Calculated properties

Compound	Symmetry	System	Theory	Remark	Result
amorphous Zr2Al2O7	-	Pb on Al's site, mean over sites	DFT-r2SCAN	the same calculation in HSE06 failed its lab check; a learned potential made the glass	(1+/0) defect level above the top of the valence band 1.78 eV; (0/1-) defect level above the top of the valence band 1.13 eV; (1+/1-) defect level above the top of the valence band 1.46 eV
rhombohedral Sr2CuO2Br	R-3m	Sr_Cu	DFT-HSE06	-	(1+/0) defect level above the top of the valence band 3.42 eV; (1+/0) defect level below the bottom of the conduction band 0.77 eV; (0/1-) defect level above the top of the valence band 3.79 eV; (0/1-) defect level below the bottom of the conduction band 0.40 eV
sinoite (disilicon dinitride oxide)	-	B_N	r2SCAN with HSE06 band edges	further charges may be stable	(1-/2-) defect level above the top of the valence band 5.19 eV; (1-/2-) defect level below the bottom of the conduction band 1.42 eV
cubic HgCd3Te4	P-43m	Li_Hg	DD-RSH-CAM	-	(0/1-) defect level above the top of the valence band 0.04 eV; (0/1-) defect level below the bottom of the conduction band 1.40 eV
alpha-germanium	-	I_Ge	r2SCAN with HSE06 band edges	further charges may be stable	(2+/1+) defect level above the top of the valence band 0.31 eV; (2+/1+) defect level below the bottom of the conduction band 0.45 eV; (0/2-) defect level above the top of the valence band 0.71 eV; (0/2-) defect level below the bottom of the conduction band 0.06 eV
minrecordite CaZn(CO3)2	-	Ca_i	DFT-HSE06	further charges may be stable	(1+/0) defect level above the top of the valence band 4.30 eV; (1+/0) defect level below the bottom of the conduction band 1.88 eV
monoclinic bismuth pyrotitanate (Bi2Ti2O7)	C2/m	Nb_Ti	DFT-HSE06	-	(1+/0) defect level above the top of the valence band 3.44 eV; (1+/0) defect level below the bottom of the conduction band 0.41 eV; (0/1-) defect level above the top of the valence band 3.47 eV; (0/1-) defect level below the bottom of the conduction band 0.38 eV; (1-/2-) defect level above the top of the valence band 3.56 eV; (1-/2-) defect level below the bottom of the conduction band 0.29 eV
monoclinic hafnium oxide	-	La_Hf–Sc_Hf center	DFT-r2SCAN	the host may rearrange around La_Hf–Sc_Hf(0)	(0/2-) defect level above the top of the valence band 0.55 eV
triclinic PZT 75/25 (Pb4Zr3TiO12)	P1	Gd_Pb, Wyckoff position 1a (0, 0, 0)	DFT-HSE06	further charges may be stable; 4f levels left out	(1+/0) defect level above the top of the valence band 3.19 eV; (1+/0) defect level below the bottom of the conduction band 0.78 eV
Bi10Mo3O24	C2	Mo vacancy, site 4c at 0.13 0.96 0.93	r2SCAN with HSE06 band edges	further charges may be stable; From another starting structure this defect rearranged the whole cell, so a lower form exists, its energies are upper limits, and its levels may be wrong	(1+/1-) defect level above the top of the valence band 1.44 eV; (1+/1-) defect level below the bottom of the conduction band 2.38 eV; (1-/2-) defect level above the top of the valence band 1.53 eV; (1-/2-) defect level below the bottom of the conduction band 2.28 eV; (2-/3-) defect level above the top of the valence band 1.92 eV; (2-/3-) defect level below the bottom of the conduction band 1.90 eV
monoclinic Mg2HgTe3	Cc	H_i	DFT-HSE06	-	(1+/1-) defect level above the top of the valence band 1.27 eV; (1+/1-) defect level below the bottom of the conduction band 0.80 eV
monoclinic K5Y2Si4O13F	P2_1/m	Zr_Y, Wyckoff 2e, x = 0.83, y = 0.25, z = 0.61	DFT-HSE06	further charges may be stable	(1+/0) defect level above the top of the valence band 5.38 eV; (1+/0) defect level below the bottom of the conduction band 0.79 eV
CaIn2F8	C2/m	Ca on In's site	DFT-HSE06	-	(0/1-) defect level above the top of the valence band 1.80 eV; (0/1-) defect level below the bottom of the conduction band 5.10 eV
wurtzite aluminum arsenide	P6_3mc	v_Al	DFT-HSE06	-	(2-/3-) defect level above the top of the valence band 1.41 eV; (2-/3-) defect level below the bottom of the conduction band 0.99 eV
orthorhombic BaB2Se4	Cccm	F_Se, 8l site at (0.25, 0.89, 0)	DFT-HSE06	-	(1+/0) defect level above the top of the valence band 2.09 eV; (1+/0) defect level below the bottom of the conduction band 0.45 eV
rhombohedral platinum disulfide (PtS2)	R-3m	Li_i	DD-RSH-CAM	-	(1+/0) defect level above the top of the valence band 1.33 eV; (1+/0) defect level below the bottom of the conduction band 0.39 eV
monoclinic Ca3ZrSi2O9	P2_1/c	N_O, Wyckoff 4e, x = 0.38, y = 0.61, z = 0.73	DD-RSH-CAM	-	(1+/0) defect level above the top of the valence band 2.22 eV; (1+/0) defect level below the bottom of the conduction band 6.13 eV; (0/1-) defect level above the top of the valence band 3.63 eV; (0/1-) defect level below the bottom of the conduction band 4.72 eV
triclinic Ga7AlO12	P-1	Ga_i	DD-RSH-CAM	-	(3+/1+) defect level above the top of the valence band 4.97 eV; (3+/1+) defect level below the bottom of the conduction band 0.98 eV
4H-silicon carbide	P6_3mc	Be_Si–P_Si center	DFT-HSE06	-	(0/1-) defect level above the top of the valence band 0.71 eV; (0/1-) defect level below the bottom of the conduction band 2.43 eV
trigonal CdZnSe2	P3m1	H_i	DFT-HSE06	-	(1+/1-) defect level above the top of the valence band 1.58 eV; (1+/1-) defect level below the bottom of the conduction band 0.18 eV
monoclinic Lu(SeO3)F	P2_1/m	v_F	DD-RSH-CAM	further charges may be stable	(1+/0) defect level above the top of the valence band 5.39 eV; (1+/0) defect level below the bottom of the conduction band 2.10 eV; (0/1-) defect level above the top of the valence band 6.96 eV
bixbyite In2O3	Ia-3	vacancy of In next to interstitial F	DFT-HSE06	v_In–F_i(-2) can rearrange into a lower defect; the host may rearrange around v_In–F_i(-2); v_In–F_i(-4) may not be converged; v_In–F_i can rearrange into a lower defect; at or just beyond a band edge in HSE06	(2-/4-) defect level above the top of the valence band 2.68 eV; (2-/4-) defect level below the bottom of the conduction band -0.07 eV
orthorhombic Au2O(SeO3)2	Pba2	Au_i	r2SCAN+rVV10 with HSE06 band edges	-	(1+/0) defect level above the top of the valence band 2.26 eV; (1+/0) defect level below the bottom of the conduction band 0.73 eV; (0/1-) defect level above the top of the valence band 2.68 eV; (0/1-) defect level below the bottom of the conduction band 0.32 eV
α-magnesium silver antimonide	-	H_i	r2SCAN with HSE06 band edges	further charges may be stable	(1+/1-) defect level above the top of the valence band 0.27 eV; (1+/1-) defect level below the bottom of the conduction band 0.02 eV